First-principles data

amorphous SiO2/HfO2 stack with an oxide layer whose cations are 75% magnesium and 25% tellurium by DFT-r2SCAN (remark: a learned potential made the glass) -> threshold shift -0.312 V, added thickness 2.01 Å, energy per cation from its crystalline oxide -0.006 eV